Within r2SCAN meta-GGA, CoAu2SnIn (P3m1, No. 156) (AFM stacking of FM (0001) layers) is found to have a D(E) averaged from about 0.4 eV below to about 0.4 eV above E_F of 0.461 states/eV per atom and a maximum local spin moment of 1.667 Bohr magnetons.
Within r2SCAN meta-GGA, Ag3Cu2 (C2/m) is found to have a D(E) averaged from about 0.4 eV below to about 0.4 eV above E_F of 0.266 states/eV per atom and a max. Γ phonon freq. (computed cell) of 181.6 cm⁻¹.